DFT results

Ta2NbSi2 [P4/mbm] was studied in optB88-vdW, where its cell volume V (10 atoms) equals 159.8 Å³. Within r²SCAN, tetragonal CuRuZn2 [#123] is found to have a cell volume V (Z = 1) of 51.56 Å³. monoclinic Cu5MnO4 [#12] was studied in r²SCAN+U, where its volume of the conventional unit cell (Z = 16) equals 1786 Å³ and its volume per atom equals 11.16 Å³. rhombohedral BaInLiMgTe3 [#160] was studied in r²SCAN+rVV10, where its unit cell volume (hexagonal axes, Z = 3) equals 711.9 Å³. Within r²SCAN, trigonal Mg3S5SeZn3 [#156] is found to have a conventional cell volume of 259.8 Å³ and a number of atoms in the cell of 12. Within HSEsol, hexagonal InPd [#191] is found to have a unit cell volume (6 atoms) of 118.1 Å³. hexagonal CaCoFeMg9 [#187] was studied in PBEsol, where its unit cell volume (12 atoms) equals 250.6 Å³. Within PBEsol, hexagonal BiGaO3 [#194] is found to have a conventional cell volume of 134.5 Å³ and a number of formula units Z of 2. tetragonal AsInMn [#129] was studied in PBE, where its unit-cell volume (Z = 2) equals 136.1 Å³. trigonal Al3NiRh2 [#164] was studied in LDA, where its unit cell volume equals 75.23 Å³ and its number of atoms in the cell equals 6. Within r²SCAN, wurtzite indium(III) nitride is found to have a unit-cell volume (4 atoms) of 62.36 Å³. tetragonal Ba2CuGe3Pt4 [#115] was studied in PBEsol, where its unit cell volume equals 200.1 Å³ and its number of atoms in the cell equals 10.